According to vdW-DF3-opt2, ordered K2Te0.5Se0.5 (P4/mmm) has a lowest optical-branch frequency at the BZ center (negative for an imaginary mode) of 66.07 cm⁻¹.
At the HSE06 level, Cu2 Fe1 Ni1 (P4mm) (remark: doubtful: it includes the strain energy of another functional's geometry) shows an E_form of 0.02 eV atom⁻¹.
At the r2SCAN level, Pt1 Rh5 (P4/mmm) shows an average volume per atom of 14.0 Å³ per atom.
At the r2SCAN level, La4NiSn8 (Pmm2) shows a K0 of 58 GPa.
According to r2SCAN, Hf1 Ni1 Sc1 Si2 (C2/m) has an average Bader volume per Sc atom of 10.4 Å^3, an average Bader volume per Hf atom of 15.4 Å^3, an average Bader volume per Ni atom of 15.0 Å^3 and an average Bader volume per Si atom of 18.7 Å^3.
At the r2SCAN level, Al1 W3 (P4/mmm) (remark: without LO-TO splitting) shows a highest-frequency Γ mode without LO–TO splitting of 349 cm⁻¹.
At the vdW-DF2 level, S1 Se3 Tl3 V1 (R3m) shows a direction-averaged hole mass mh (harmonic mean) of 1.046 mₑ, a max. Γ phonon freq. (computed cell) of 427.7 cm⁻¹ and a mixing energy relative to Tl3VS4 and Tl3VSe4 in the I-43m structure of -1.934 meV/atom.
According to HSE06, the (11-20) surface plane of H3 Li1 Mg1 (R-3) (slab thickness = 5.0 Å) has a surface IP of 5.57 eV.
At the PBEsol level, ordered GaP0.5Sb0.5 (Cm) shows an E_form of -0.20 eV atom⁻¹.
At the r2SCAN level, As7 Rh12 Y2 (P-3) shows a resistivity × MFP, worst axis of 33.1 ×10⁻¹⁶ Ω m².
At the HSE06 + spin-orbit coupling level, hole transport in Cd1 Ga1 Sb1 Te1 (R3m) shows a thermopower S with 1e+18 carriers/cm³ at 600 K of 440 μV/K, a thermopower S with 1e+19 carriers/cm³ at 600 K of 282 μV/K and a thermopower S with 1e+20 carriers/cm³ at 600 K of 141 μV/K.
At the r²SCAN+rVV10 level, C17H13FO2 (P-1) shows an average Bader volume per C atom of 10.2 Å^3, an average Bader volume per H atom of 6.0 Å^3, an average Bader volume per O atom of 14.8 Å^3 and an average Bader volume per F atom of 15.7 Å^3.
At the HSE06 level, B3 Ba1 Cs1 O6 (P321) shows a computed smallest direct gap of 5.66 eV and a computed SOC-corrected band gap of 5.66 eV.
According to MACE-MPA-0 (machine-learned potential), SrLaZr2O6 (I-42m) has an E_form of -3.37 eV atom⁻¹.
At the r2SCAN level, Ge2 Hf1 Ru1 (Pbam) shows a theoretical density of 10.95 g/cc, an energy above the convex hull of competing phases of 35 meV/atom, a cohesive energy of 5.68 eV atom⁻¹ and a density of states at the Fermi level of 0.36 per eV per atom.
According to r2SCAN, the (11-26) surface plane of B2 Pd3 (R-3c) has a γ_surf of 1.51 J/m².